Simulation summary

AlTa3(PO4)6 [R3]
functional: r²SCAN
K: 84.7 GPa

silver nickel platinum oxide Ag2Ni2PtO6 [C2/m]
functional: r2SCAN+U
local magnetic moment on Ag: -0.17 Bohr magnetons
local magnetic moment on Ni: 1.45 Bohr magnetons
local magnetic moment on Pt: -0.14 Bohr magnetons

Ti2CrRu [P4/mmm]
functional: r²SCAN
partial DOS of Ti 3d states at EF per eV and Ti atom: 0.71
partial DOS of Cr 3d states at EF per eV and Cr atom: 0.98
partial DOS of Ru 4d states at EF per eV and Ru atom: 0.31

zirconium vanadium oxide ZrVO4 [P21/c]
functional: r2SCAN+U
electron effective mass: 1.40 m₀

ZrFe2Co6Al3 intermetallic [Immm]
functional: r²SCAN
calculated bandgap energy: 0.00 eV

magnesium vanadium oxide MgV3O8 [C2/c]
functional: r2SCAN+U
net spin moment: 0.00 μB per atom

K0.5Ag0.5Ta0.5Nb0.5O3–KNbO3 heterointerface grown on KNbO3(001)
functional: a dielectric-dependent hybrid with spin–orbit coupling
remark: this method failed a lab check: barrier for electrons
conduction-band edge of the second layer above that of the first layer: -0.370 eV

calcium selenogallate (CaGa2Se4) [I422], native Ga interstitial (Ga_{i})
functional: r2SCAN+rVV10 with HSE06 band edges
photoluminescence linewidth at room temperature for recombination of a conduction-band electron with the defect in charge state +2: 0.40 eV

SrNi4Sb2 [R-3m]
functional: r²SCAN
ε1 at 633 nm: -3.3
Im(ε) at 633 nm: 12

BaCaGa4O8 [P-31m]
functional: r²SCAN
isochoric specific heat capacity (298 K): 0.461 J/(g K)

ordered Hf0.5Ti1.5CN [I4/mmm]
functional: GGA-PBEsol
atomic volume: 10.2 Å3/atom

Na2Au intermetallic [I4/mcm], mobile electrons
functional: r2SCAN with spin–orbit coupling
remark: The undoped crystal's own electrons and holes change the coefficient by 10 μV/K or more up to 10²¹ per cm³ at 300 K, up to 10²¹ at 600 K and up to 10²¹ at 900 K, and the second set's often at heavier doping and lower temperature too. Those values hang on the overlap, and on giving electrons and holes the same relaxation time. r2SCAN can close a real gap
900 K Seebeck coefficient when doped to 1e+18 carriers per cubic centimeter: -5 μV K⁻¹
900 K Seebeck coefficient when doped to 1e+19 carriers per cubic centimeter: -5 μV K⁻¹
900 K Seebeck coefficient when doped to 1e+20 carriers per cubic centimeter: -5 μV K⁻¹
900 K Seebeck coefficient when doped to 1e+21 carriers per cubic centimeter: -4 μV K⁻¹